{"compound": "cubic ZrVF6", "space_group": "Fm-3m, cubic", "method": "harmonic phonons (r2SCAN+U, with PBEsol+U's Born charges)", "vibrational zero-point energy at the r2SCAN+U level [meV per atom]": 50.9, "vibrational contribution to the entropy at T = 298 K from r2SCAN with a Hubbard U correction [J/(mol K)]": 208.8, "phonon heat capacity at 298 K in the harmonic approximation (r2SCAN+U) [J/(mol K)]": 167.2}